Calculated properties

According to r2SCAN, Y2Rh4AlGe3 (space group P-4m2) has an interband imaginary permittivity ε″ at 3 eV of 10 and an interband imaginary permittivity ε″ at 5 eV of 6.9.
According to r2SCAN, hexagonal Ti4AlSnN2 (space group P-6m2, hexagonal) has an interband imaginary permittivity ε″ at 0.5 eV of 49, an interband imaginary permittivity ε″ at 0.75 eV of 43, an interband imaginary permittivity ε″ at 1 eV of 36, an interband imaginary permittivity ε″ at 1.25 eV of 22, an interband imaginary permittivity ε″ at 1.5 eV of 20 and an interband imaginary permittivity ε″ at 2 eV of 21.
According to r2SCAN+rVV10, monoclinic LaGaP (space group C2/m, monoclinic) has an interband imaginary permittivity ε″ at 0.5 eV of 20, an interband imaginary permittivity ε″ at 0.75 eV of 14, an interband imaginary permittivity ε″ at 1 eV of 15, an interband imaginary permittivity ε″ at 1.25 eV of 12, an interband imaginary permittivity ε″ at 1.5 eV of 8.2 and an interband imaginary permittivity ε″ at 2 eV of 5.0.
According to r2SCAN, tetragonal Sr2Pd4Zn3Al (space group P-4m2, tetragonal) has an interband imaginary permittivity ε″ at 0.5 eV of 83, an interband imaginary permittivity ε″ at 0.75 eV of 57, an interband imaginary permittivity ε″ at 1 eV of 41, an interband imaginary permittivity ε″ at 1.25 eV of 26, an interband imaginary permittivity ε″ at 1.5 eV of 20 and an interband imaginary permittivity ε″ at 2 eV of 12.
According to r2SCAN, orthorhombic YHfRh (space group Pnma, orthorhombic) has an interband imaginary permittivity ε″ at 0.5 eV of 69, an interband imaginary permittivity ε″ at 0.75 eV of 39, an interband imaginary permittivity ε″ at 1 eV of 25, an interband imaginary permittivity ε″ at 1.25 eV of 19, an interband imaginary permittivity ε″ at 1.5 eV of 20 and an interband imaginary permittivity ε″ at 2 eV of 17.
According to r2SCAN+rVV10, monoclinic ordered Sr0.5Ca1.5Pd (space group C2/m, monoclinic) has an interband imaginary permittivity ε″ at 0.5 eV of 71, an interband imaginary permittivity ε″ at 0.75 eV of 55, an interband imaginary permittivity ε″ at 1 eV of 27, an interband imaginary permittivity ε″ at 1.25 eV of 18, an interband imaginary permittivity ε″ at 1.5 eV of 12 and an interband imaginary permittivity ε″ at 2 eV of 7.2.
At the r2SCAN level, rhombohedral Pd6Ag2BAs (space group R-3, rhombohedral) shows an interband imaginary permittivity ε″ at 0.5 eV of 53, an interband imaginary permittivity ε″ at 0.75 eV of 37, an interband imaginary permittivity ε″ at 1 eV of 28, an interband imaginary permittivity ε″ at 1.25 eV of 25, an interband imaginary permittivity ε″ at 1.5 eV of 24 and an interband imaginary permittivity ε″ at 2 eV of 21.
According to r2SCAN, monoclinic LaC (space group C2/m, monoclinic) has an interband imaginary permittivity ε″ at 3 eV of 6.4 and an interband imaginary permittivity ε″ at 5 eV of 6.6.
According to r2SCAN, hexagonal Tc3Pt (space group P6_3/mmc, hexagonal) has an interband imaginary permittivity ε″ at 3 eV of 42 and an interband imaginary permittivity ε″ at 5 eV of 10.
At the r2SCAN level, orthorhombic La6Au5Zn (space group Immm, orthorhombic) shows an interband imaginary permittivity ε″ at 0.5 eV of 59, an interband imaginary permittivity ε″ at 0.75 eV of 34, an interband imaginary permittivity ε″ at 1 eV of 26, an interband imaginary permittivity ε″ at 1.25 eV of 20, an interband imaginary permittivity ε″ at 1.5 eV of 17 and an interband imaginary permittivity ε″ at 2 eV of 18.
At the r2SCAN level, tetragonal LaRhGeN (space group P4/nmm, tetragonal) shows an interband imaginary permittivity ε″ at 3 eV of 10 and an interband imaginary permittivity ε″ at 5 eV of 7.2.
According to r2SCAN, monoclinic ZrRhP (space group P2_1/m, monoclinic) has an interband imaginary permittivity ε″ at 0.5 eV of 26, an interband imaginary permittivity ε″ at 0.75 eV of 22, an interband imaginary permittivity ε″ at 1 eV of 20, an interband imaginary permittivity ε″ at 1.25 eV of 19, an interband imaginary permittivity ε″ at 1.5 eV of 20 and an interband imaginary permittivity ε″ at 2 eV of 24.